First-principles data

According to DFT (r2SCAN), BaGeB2S6 (space group P1, #1) has a n for E ∥ (θ = 67° from z, φ = 167° from x) of 2.344, a n for E ∥ (θ = 81° from z, φ = −99° from x) of 2.371 and a n for E ∥ (θ = 25° from z, φ = 11° from x) of 2.465.
According to HSE06+SOC, holes in Na3GaF6 (space group P21/c) (remark: The holes are so heavy that they may hop rather than move in bands, which the calculation assumes) has a S at carrier concentration 1e+18 cm⁻³ and T = 900 K of 965 μV K⁻¹, a S at carrier concentration 1e+19 cm⁻³ and T = 900 K of 767 μV K⁻¹, a S at carrier concentration 1e+20 cm⁻³ and T = 900 K of 569 μV K⁻¹ and a S at carrier concentration 1e+21 cm⁻³ and T = 900 K of 371 μV K⁻¹.
Experimentally, BaH2 (Pnma) has a formation enthalpy of -40.9 kcal/mol (298 K). According to rVV10, barium hydride (BaH2) (space group Pnma, #62) has a formation energy of -0.60 eV per atom.
According to DFT (r2SCAN), CaMg2ZnF8 (space group Cmmm, #65) (at 300 K) has a phononic part of the thermal conductivity of 6.3 W m-1 K-1, an isotopically pure lattice thermal conductivity of 6.4 W m-1 K-1, a lattice thermal conductivity κ_L for 100 nm grains of 5.2 W m-1 K-1, a phononic thermal diffusivity of 2.2 mm²/s, a ρc_v of 2.86 MJ/(m³ K) and an anharmonic linewidth/frequency (heat-capacity-weighted, %) of 3.0.
According to r2SCAN+U shifted to the HSE06 gap, CsMgTiF6 (space group Imma, #74) has a threshold energy for direct absorption of 1 per micrometer of 5.34 eV, a calculated onset–gap separation (E_onset − E_gap) of 2.11 eV, a threshold energy for direct absorption of 10 per micrometer of 8.09 eV, a 589 nm absorption coefficient due to k-conserving transitions of 0.00 per μm and an ideal solar conversion efficiency of a 0.5 micron thick PV cell without phonon-assisted absorption of 0.2 %.
At the r2SCAN with HSE06 band edges level, a Te-on-Ag antisite defect (Te_Ag) in ordered AgTe0.5S1.5 (space group Cc, #9) (site 4a at 0.0 0.28 0.46, in the growth that favours it most) (remark: further charges may be stable) shows an E_f(q = +3, E_F = E_VBM) of -0.29 eV, an E_f(q = +2, E_F = E_VBM) of 0.04 eV, an E_f(q = +1, E_F = E_VBM) of 0.25 eV, an E_f(q = 0, E_F = E_VBM) of 1.34 eV and an E_f(q = -1, E_F = E_VBM) of 2.38 eV.
According to SevenNet-l3i5 (machine-learned potential), ZnNbF6 (space group P312, #149) has an atomic volume of 14.1 Å³/atom.
At the DFT (r2SCAN) level, Ba2In2Al (space group C2/m) shows an atomic volume of 35.1 Å³/atom.
At the DFT (r2SCAN) level, Zr2MnGe2 (space group C2/m, #12) shows a bulk modulus B_0 of 124 GPa.
According to hybrid DFT (HSE06), β-lithium sulfate (space group P21/c, #14) has a net spin moment of 0.00 μB per atom.
According to r2SCAN with HSE06 band edges, Rh3Mo in contact with amorphous HfO2 (remark: a learned potential made the glass; doubtful) has a p-type SBH of 3.457 eV.
According to DFT (r2SCAN), Y2Ru2Ir3B4 (space group Fmmm, #69) has an optical absorption per unit volume of a small spherical particle in water between 400 and 700 nm of 14 μm²/μm³ and an optical absorption per unit volume of a small spherical particle in water between 700 and 1350 nm of 6.0 μm²/μm³.
According to r2SCAN+rVV10, Ge3As2Se6 (space group R-3m, #166) has a Ge 4s orbital occupancy per atom of 1.9, an occupied Ge 4s band center relative to the valence band maximum of -7.20 eV, a Ge 4p orbital occupancy per atom of 2.0, an As 4s orbital occupancy per atom of 1.9, an occupied As 4s band center relative to the valence band maximum of -10.83 eV and an As 4p orbital occupancy per atom of 2.7.
At the DFT (r2SCAN) level, MgPd15In4 (space group P4/mmm, #123) shows a formation energy of -0.47 eV per atom.
At the DFT (r2SCAN) level, Sc10Sn3Te3 (space group P-62m, #189) shows a stiffness matrix element C11 of 145 GPa, a stiffness matrix element C12 of 59.2 GPa, a stiffness matrix element C13 of 30.2 GPa, a stiffness matrix element C33 of 139 GPa and a stiffness matrix element C44 of 39.4 GPa.
At the r2SCAN+rVV10 level, PdPt7Ge2 (space group Cm, #8) (remark: doubtful) shows an average DOS within approximately ±0.2 eV of the Fermi level of 0.532 states/eV per atom.
At the hybrid DFT (HSE06) level, the (010) surface of Sc2InN3 (space group Pmmn) (9.1 Å film) shows a γ_surf of 1.12 J/m^2.
At the DFT (r2SCAN) level, K2TeClF5 (space group P21/c, #14) shows a pressure derivative of the band gap of 32.1 meV/GPa, a calculated change in band gap per unit volumetric strain of -0.61 eV, a calculated direct-gap volume deformation potential a_V of -0.60 eV and a bulk modulus of 19.1 GPa.
According to DFT (r2SCAN), Ta17Zn5 (space group P2/m) has a crystallographic density D_x of 14.88 g/cm³, an energy above the convex hull of competing phases of 89 meV atom⁻¹, a crystal binding energy relative to isolated atoms of 6.47 eV per atom and a D(E_F) of 0.91 per eV per atom.
At the GFN1-xTB (tight binding) level, ordered Ge0.5Si0.5C (space group R3m, #160) (at 10 GPa) shows an atomic volume of 11.6 Å³/atom.
According to r2SCAN+rVV10, Ca3SnSe4 (space group Cmmm, #65) has an electron band mass of 0.45 m₀.
In experiments on unstrained FeSi (P213), the band gap is 0.04 eV (approximate, correlated semiconductor, low-temperature gap). At the LAK level, iron monosilicide (FeSi) (space group Pm-3m, #221) (+1% biaxial strain in the (111) plane) shows a calculated energy gap of 0.00 eV.
At the DFT (r2SCAN) level, NiCo2Te4 (space group C2/m) shows a shear modulus of 42.3 GPa, a Young's modulus (Y) of 106 GPa, a ν of 0.25, a crystallographic density D_x of 8.09 g/cm³, a bulk modulus of 70.3 GPa and a universal anisotropy of 0.27.
At the DFT (r2SCAN) level, LaMgPd4 (space group F-43m, #216) shows a formation energy of -0.70 eV per atom.